* tetragonal BeMg3S4 in I-42m, #121: PET-OMAD-S (machine-learned potential) formation energy -1.31 eV per atom